Calculated properties

CuPtW2Nb4 (R-3m, #166) / HISS / volume of the unit cell (hexagonal axes, 24 atoms) 390.9 Å³